Calculated properties

| Formula | Symmetry | System | Method | Remark | Result |
|---|---|---|---|---|---|
| alpha-quartz SiO2 | P3221 | C on O's site next to Mg on Si's site | HSE | C_O–Mg_Si(+2) has rearranged away from the named sites; C_O–Mg_Si(+2) may not be converged | net spin moment at charge +2 0 μB |
| tetragonal Ca$_2$Pd$_3$CuSn$_4$ | P$\bar{4}$m2, no. 115 | - | r²SCAN | - | ΔH$_f$ -0.59 eV atom⁻¹ |